Simulation summary

DFT-r2SCAN predicts that ScAl3(BO3)4 in R32 has an ε∞ (r2SCAN) of 3.22.
DFT-r2SCAN predicts that Sc2Al4O9 in P-3c1 has an ε∞ (r2SCAN) of 3.59.
DFT-r2SCAN predicts that NaH4BO4 in Cc has an ε∞ (r2SCAN) of 2.25.
DFT-r2SCAN predicts that RbLi2F3 in Cmc21 has an ε∞ (r2SCAN) of 2.01.